TlTaOBr<sub>2</sub>Cl<sub>2</sub> in C2, no. 5
functional: r2SCAN+rVV10
in-plane electron effective mass: 0.61 m₀
density of states effective mass for electrons: 2.8 m₀
300 K effective density of conduction-band states N<sub>C</sub>: 1.2e+20 cm^-3
energy difference between the first and second conduction bands: 2.22 eV
hole mass: 1.0 m₀
intralayer hole effective mass: 0.75 m₀

Ag<sub>3</sub>AuHg<sub>2</sub>O<sub>8</sub> in P-1, no. 2, -2% uniaxial deformation along [100]
functional: r²SCAN
elastic strain energy: 1.688 meV/atom
σ<sub>uniaxial</sub> (tensile > 0): -1.923 GPa

ordered Sc<sub>0.125</sub>Ga<sub>0.875</sub>N in Cm, no. 8, Ga antisite on the N site (Ga<sub>N</sub>), site at 0.69 0 0.0, multiplicity 2, Wyckoff letter a
functional: r2SCAN with HSE06 band edges
remark: further charges may be stable
zero-phonon energy for electron capture at a centre of charge +4: 1.74 eV

In<sub>3</sub>SeBr<sub>7</sub> in P3m1, no. 156
functional: r2SCAN+rVV10
electric field gradient V<sub>zz</sub> at In: -2.88 ×10²¹ V/m²
(V<sub>xx</sub> − V<sub>yy</sub>)/V<sub>zz</sub> at the In site: 0.00
magnitude of the In quadrupole coupling constant: 53.8 MHz
position of the highest-frequency peak in the indium NQR spectrum: 8.97 MHz
electric field gradient V<sub>zz</sub> at Se: -6.26 ×10²¹ V/m²
(V<sub>xx</sub> − V<sub>yy</sub>)/V<sub>zz</sub> at the Se site: 0.00